Simulation summary

With r2SCAN, harmonic, we obtain for MoTiB2 (space group Amm2) a highest phonon frequency calculated with r2SCAN of 747 cm⁻¹, a lowest r2SCAN vibrational frequency among modes that double the unit cell (negative for an imaginary mode) of 165 cm⁻¹ and a top-to-bottom frequency ratio of the lowest-lying gap in the r2SCAN phonon spectrum (set to 1 in the absence of a gap) of 1.32. With r2SCAN, harmonic, we obtain for Zn3AuSr4 (space group P4/mmm) a highest phonon frequency calculated with r2SCAN of 128 cm⁻¹, a lowest r2SCAN vibrational frequency among modes that double the unit cell (negative for an imaginary mode) of 20 cm⁻¹, an ω_upper/ω_lower of the lowest phonon gap (r2SCAN, 1 if none) of 1, a 1D u_rms(Zn) at 0 K (r2SCAN) of 0.059 Å, a Zn phonon band center from r2SCAN of 81 cm⁻¹ and a ⟨F⟩_Zn (r²SCAN) of 27 N/m.